{"formula": "Ba2SrZn2P4", "sg": "C2/m", "xc": "HSE06", "theoretical minimum direct band gap [eV]": 0.55, "theoretical E_g (with SOC) [eV]": 0.48, "theoretical direct gap E_g,dir with spin-orbit coupling included [eV]": 0.55}